Simulation summary

When Al2CoFeIr2Sc2 (space group P-4m2) is calculated with PBEsol+DMFT, the electronic heat capacity coefficient γ is 31.008 mJ/(mol K²).
When MgHfNiIr (space group F-43m) is calculated with r²SCAN, the energy above hull is 18 meV/atom, the cohesive energy is 5.59 eV/atom, the states at Fermi level is 0.52 per eV per atom, the unenhanced Sommerfeld coefficient is 4.92 mJ/(mol K²), the density is 12.17 g/cm³ and the formation energy with spin-orbit coupling is -0.627 eV/atom.
We ran r2SCAN+U on Ca2Mn2O5 (space group Cm) and found that its energy above hull is 70 meV/atom, its states at Fermi level is 0.07 per eV per atom, its unenhanced Sommerfeld coefficient is 1.44 mJ/(mol K²) and its density is 4.05 g/cm³.
We ran r2SCAN+rVV10 on BaNi2 (space group P21/m) and found that its energy above hull is 86 meV/atom, its cohesive energy is 3.93 eV/atom, its states at Fermi level is 0.87 per eV per atom, its unenhanced Sommerfeld coefficient is 6.15 mJ/(mol K²) and its density is 5.11 g/cm³.
When GeIrMnTi (space group F-43m) is calculated with r²SCAN, the isochoric heat capacity (50 K) is 16.0 J/(mol K), the isochoric heat capacity (100 K) is 50.8 J/(mol K), the isochoric heat capacity (200 K) is 82.0 J/(mol K), the isochoric heat capacity (298 K) is 90.8 J/(mol K), the isochoric heat capacity (600 K) is 97.6 J/(mol K) and the isochoric heat capacity (1000 K) is 98.8 J/(mol K).
We ran r²SCAN on mullite-type Al5BO9 and found that its vibrational entropy (50 K) is 4 J/(mol K), its vibrational entropy (100 K) is 26 J/(mol K), its vibrational entropy (200 K) is 98 J/(mol K), its vibrational entropy (298 K) is 174 J/(mol K), its vibrational entropy (600 K) is 368 J/(mol K) and its vibrational entropy (1000 K) is 540 J/(mol K).
We ran r²SCAN on V2NiPd3 (space group Pmm2) and found that its energy above hull is 34 meV/atom, its cohesive energy is 4.64 eV/atom, its states at Fermi level is 0.62 per eV per atom, its unenhanced Sommerfeld coefficient is 8.70 mJ/(mol K²) and its density is 9.73 g/cm³.
When C2Hf2Nb (space group C2/c) is calculated with r²SCAN, the energy above hull is 79 meV/atom, the cohesive energy is 7.68 eV/atom, the states at Fermi level is 0.36 per eV per atom, the unenhanced Sommerfeld coefficient is 4.20 mJ/(mol K²), the density is 10.94 g/cm³ and the formation energy with spin-orbit coupling is -0.803 eV/atom.